DFT results

Formula  Space group  Theory  Result
BaCaMo₄O₈  Amm2, orthorhombic  r²SCAN  cell volume V 332.6 Å³; number of formula units Z 2
PaGeTe  P4/nmm, tetragonal  r²SCAN  cell volume V 153.4 Å³; number of atoms in the cell 6
BaSrHf₂O₆  P4/mmm, tetragonal  DFT-LDA  cell volume V (10 atoms) 136.5 Å³
CsBaBr₃  Cmcm, orthorhombic  r2SCAN+rVV10  cell volume V 833.4 Å³; number of formula units Z 4
Li₂SnGeSe₂S₂  Fmm2, orthorhombic  GGA-PBEsol  cell volume V (32 atoms) 671.0 Å³
Ag2HgO2  P43212  r²SCAN  cell volume V 324.0 Å³; number of atoms in the cell 20; volume per atom 16.20 Å³
Ti₂Cu₂GeSiSb₂  P4̄m2, tetragonal  r²SCAN  cell volume V 135.3 Å³; number of formula units Z 1
TaPt3  P21/m  BEEF-vdW  cell volume V 257.8 Å³; number of atoms in the cell 16
Cs₄Ag₂VPS₈  P1, triclinic  HSE  cell volume V 526.6 Å³; number of atoms in the cell 16; volume per atom 32.91 Å³
La8BiP6S  Fm-3m  GGA-PBEsol  cell volume V (64 atoms) 1754 Å³; volume per atom 27.41 Å³
cubic K2SiF6  Fm-3m  SevenNet-0 (machine-learned potential)  cell volume V (36 atoms) 565.3 Å³; volume per atom 15.70 Å³
B1 strontium monoselenide  -  GGA-PBE  cell volume V 250.4 Å³; number of atoms in the cell 8
YAgMgF₆  P4₂nm, tetragonal  r²SCAN  cell volume V 262.6 Å³; number of formula units Z 2; volume per atom 14.59 Å³
ZnHgSeTe  Pmm2, orthorhombic  PET-MAD-S 1.6+D3(BJ) (machine-learned potential)  cell volume V (4 atoms) 113.3 Å³
Fr₃AuSn₄  Imm2, orthorhombic  r²SCAN  cell volume V 746.9 Å³; number of formula units Z 2
BeCdGeS₃O  P1, triclinic  MACE-MPA-0 (machine-learned potential)  cell volume V (7 atoms) 133.4 Å³
Ni5Sn3  Cmmm  r²SCAN  cell volume V 225.1 Å³; number of atoms in the cell 16; volume per atom 14.07 Å³
In₄As₂Se₃  Imm2, orthorhombic  r²SCAN  cell volume V 536.9 Å³; number of formula units Z 2; volume per atom 29.83 Å³
NbRuN  P4/nmm  r²SCAN  cell volume V 71.89 Å³; number of atoms in the cell 6
K2PdF6  P-3m1  vdW-DF2  cell volume V (Z = 1) 139.3 Å³
hexagonal hafnium diboride  -  DFT-LDA  cell volume V 28.54 Å³; number of atoms in the cell 3; volume per atom 9.512 Å³
MnC₂O₆  R3̄, rhombohedral  rVV10  cell volume V (hexagonal axes, Z = 3) 279.5 Å³
In (indium metal)  Pa3̄, cubic  r²SCAN  cell volume V 216.2 Å³; number of atoms in the cell 8
Ti₂S₃ (dititanium trisulfide)  P2₁/m, monoclinic  r²SCAN  cell volume V 179.0 Å³; number of atoms in the cell 10; volume per atom 17.90 Å³